Simulation summary

At the PET-OMat-S (machine-learned potential) level, Cr4V2C3N3 (P3m1) shows a unit cell volume of 100.1 Å³, a number of formula units Z of 1 and a volume per atom of 8.341 Å³. At the r²SCAN+U level, AlCo2O4 (Imma) shows a unit cell volume of 265.4 Å³, a number of formula units Z of 4 and a volume per atom of 9.480 Å³. At the HSE03+SOC level, Sr3Ca3CoCu2Al3 (Cm) shows a unit cell volume (Z = 2) of 749.9 Å³ and a volume per atom of 31.25 Å³. According to MACE-MPA-0 (machine-learned potential), CrPt5 (P4/mmm) has a unit cell volume (Z = 1) of 90.81 Å³.